r2SCAN+U run on monoclinic BaMn6O12 (C2/m, #12) finished: mean Bader basin volume (Ba) = 24.8 Å³, mean Bader basin volume (Mn) = 7.0 Å³, mean Bader basin volume (O) = 12.0 Å³
SevenNet-l3i5 (machine-learned potential) run on orthorhombic HfSi2GeO8 (Cmm2, #35) (remark: without LO-TO splitting) finished: top optical phonon = 862 cm⁻¹
r2SCAN+rVV10 run on tetragonal Tl2CuCdCl6 (I4/m, #87) finished: electron density of states mass = 5.7 m_e, effective density of conduction states at 300 K = 3.4e+20 per cm³, distance to the next conduction band of its spin = 2.96 eV, hole mass = 2.4 m_e, hole density of states mass = 4.6 m_e, effective density of valence states at 300 K = 2.4e+20 per cm³
DFT-r2SCAN run on Ba2HfP2N6 (R-3m) finished: electron Frohlich coupling = 1.84, electron polaron binding = 104 meV, electron polaron mass = 1.0 m_e, hole Frohlich coupling = 2.04, hole polaron binding = 115 meV, hole polaron mass = 1.2 m_e
DFT-r2SCAN run on Zr5InSb2 (I4/mcm) finished: energy of formation = -0.69 eV per atom
DFT-r2SCAN run on tetragonal Y2Ni4CuGa3 (P-4m2, #115) finished: mean Bader basin volume (Y) = 15.0 Å³, mean Bader basin volume (Ni) = 15.8 Å³, mean Bader basin volume (Cu) = 14.5 Å³, mean Bader basin volume (Ga) = 16.2 Å³
DFT-PBEsol run on tetragonal Sc2ZrTiCu8 (I4/mmm, #139), keeping the Sc2ZrTiAg8 lattice finished: net moment = 0.07 μB per atom
WC run on rhombohedral Ta2W3Ge (R-3m, #166) finished: volume = 16.6 Å³ per atom
r2SCAN+U run on rhombohedral TiVO3 (R-3, #148) finished: mean on site force constant (Ti) = 328 N/m, mean on site force constant (V) = 226 N/m, mean on site force constant (O) = 202 N/m
PBEsol, with HSE06's band energies run on tetragonal AgBS2 (I-42d, #122), carriers: both finished: momentum relaxation time of holes = 21 fs, size of the Seebeck coefficient with 10¹⁸ holes per cm³, by that model = 600 μV/K, holes' density-of-states mass on HSE06's bands = 3.33 mₑ, ambipolar mobility = 64 cm²/(V s)
DFT (LDA) run on trigonal Sr3STe2 (P-3m1, #164) finished: calculated smallest direct gap = 2.056 eV
HSE06 + spin-orbit coupling run on orthorhombic Bi(HSeO3)(SeO3) (Cmc2_1, #36), holes finished: Seebeck coefficient at 600 K (doping 1e+18 per cm³) = 746 μV/K, Seebeck coefficient at 600 K (doping 1e+19 per cm³) = 548 μV/K, Seebeck coefficient at 600 K (doping 1e+20 per cm³) = 351 μV/K, Seebeck coefficient at 600 K (doping 1e+21 per cm³) = 164 μV/K
r2SCAN+rVV10 run on monoclinic CsGaSe3 (P2_1/c, #14) finished: distance to the next valence band = 0.05 eV
r2SCAN + spin-orbit coupling run on monoclinic Sc3IrC4 (C2/m, #12) (remark: The undoped crystal's own electrons and holes change the coefficient by 10 μV/K or more up to 10²¹ per cm³ at 300 K, up to 10²¹ at 600 K and up to 10²¹ at 900 K, and the second set's often at heavier doping and lower temperature too. Those values hang on the overlap, and on giving electrons and holes the same relaxation time. r2SCAN can close a real gap) finished: undoped conductivity over relaxation time (300 K) = 62 ×10¹⁸ per Ω m s, undoped conductivity over relaxation time (600 K) = 72 ×10¹⁸ per Ω m s, undoped conductivity over relaxation time (900 K) = 82 ×10¹⁸ per Ω m s
vdW-DF3-opt2 run on trigonal SrCdO2 (P3_121, #152) finished: calculated band gap = 1.45 eV
r2SCAN+rVV10 with HSE06 band edges run on rutile-type IrO2 (100) contact to rhombohedral Ga2O3 (10-11) (remark: this method failed a lab check: a barrier's change between two metals on one substrate) finished: electron barrier = 1.88 eV, hole barrier = 2.76 eV
DFT-r2SCAN run on Ta3Sb/6H-SiC (0001) finished: interface energy = 1.72 J/m²
LDA (VWN) run on orthorhombic Mn5Pt (Cmmm, #65), +2.25% [001]/[100] shear strain finished: net moment = 0.00 μB per atom
DFT-r2SCAN run on rhombohedral TiSn(BO3)2 (R-3, #148) finished: elastic constant (C11) = 282 GPa, elastic constant (C12) = 83.0 GPa, elastic constant (C13) = 84.3 GPa, elastic constant (C33) = 120 GPa, elastic constant (C44) = 36.5 GPa, elastic constant (C14) = 15.1 GPa
r2SCAN+rVV10 run on tetragonal RbIBr (I4/mmm, #139) finished: electron mass (in the ab plane) = 3.1 m_e, electron mass (along c) = 0.34 m_e
r2SCAN with HSE06 band edges run on rhombohedral In2(CN2)3 (R-3c, #167), In vacancy, chemical potentials set by the host's decomposition products finished: formation energy with Fermi level in mid gap = 5.43 eV
rVV10 run on triclinic C18H12F4 (P-1, #2), +2% [010] uniaxial strain, lateral dimensions fixed finished: calculated smallest direct gap = 1.399 eV
DFT-r2SCAN run on RuIr2Te6 (C2/m) finished: volume = 24.0 Å³ per atom
DFT-HSE06 run on LuOCl (R-3m) finished: calculated least direct gap = 6.35 eV, calculated band gap with spin-orbit coupling = 6.02 eV